## LuOs$_{2}$Al$_{10}$ (space group Cmcm, #63)
r²SCAN results
imaginary dielectric function ε$_{2}$ (interband only) at 3 eV: 23
imaginary dielectric function ε$_{2}$ (interband only) at 5 eV: 11